Calculated properties

[r²SCAN+rVV10] monoclinic La6P2Se3S [C2/m]: energy above hull = 2 meV/atom, cohesive energy = 5.85 eV/atom, states at Fermi level = 0.40 per eV per atom, unenhanced Sommerfeld coefficient = 11.4 mJ/(mol K²), density = 5.86 g/cm³
[PBEsol+DMFT] orthorhombic Ga2Ni2RuCuV2 [C222]: electronic heat capacity coefficient γ = 20.552 mJ/(mol K²)